Simulation summary

Na2As2SeS3 (space group P1, no. 1); an optimally tuned hybrid with spin-orbit coupling; calculated band gap: 2.83 eV